Simulation summary

formula; symmetry; system; method; result
Mo₃As₅; C2/m, monoclinic; -; PET-MAD, harmonic, on a structure that the potential relaxed and DFT didn't; "MLIP ratio of the top to the bottom of the first phonon gap (1 if gapless) 1; EZP (ML potential) 33.7 meV/atom; MLIP vibrational entropy S_vib at 298 K 245.6 J/(mol K)"
NbVW₆; P4/mmm, tetragonal; -; DFT (r2SCAN); "E above hull 12 meV/atom; cohesive energy (E_coh) 7.43 eV per atom; DOS at EF 0.39 per eV per atom; γ_bare 7.28 mJ/(mol K²); density 16.4 g/cm³; spin-orbit-corrected formation energy per atom -0.055 eV per atom"
TiNbFe4; P-3m1; (10-10) surface, 4.0 Å film; PBEsol+DMFT; Sommerfeld constant 62.16 mJ/(mol K²)
Eu2In; Pnma; -; DFT (r2SCAN); "E above hull 0.0 meV/atom; cohesive energy (E_coh) 2.71 eV per atom; DOS at EF 1.43 per eV per atom; γ_bare 10.08 mJ/(mol K²); density 6.86 g/cm³"
Y₂Sc₃Ni₂; C2/m, monoclinic; -; DFT (r2SCAN); "E above hull 81 meV/atom; cohesive energy (E_coh) 4.43 eV per atom; DOS at EF 1.20 per eV per atom; γ_bare 19.88 mJ/(mol K²); density 4.64 g/cm³"
Ta₄Fe₂C; Fd-3m, cubic; -; DFT (r2SCAN); "E above hull 29 meV/atom; cohesive energy (E_coh) 7.29 eV per atom; DOS at EF 0.55 per eV per atom; γ_bare 9.03 mJ/(mol K²); density 14.11 g/cm³; spin-orbit-corrected formation energy per atom -0.333 eV per atom"
HfZr₂Sc₃CoBi₂; Amm2, orthorhombic; -; PBEsol+DMFT; Sommerfeld constant 17.820 mJ/(mol K²)
Ba₂CaUO₆; P2₁/c, monoclinic; -; DFT (r2SCAN); "isochoric heat capacity CV at T = 50 K 56 J/(mol K); isochoric heat capacity CV at T = 100 K 116 J/(mol K); isochoric heat capacity CV at T = 200 K 183 J/(mol K); isochoric heat capacity CV at T = 298 K 212 J/(mol K); isochoric heat capacity CV at T = 600 K 238 J/(mol K); isochoric heat capacity CV at T = 1000 K 245 J/(mol K)"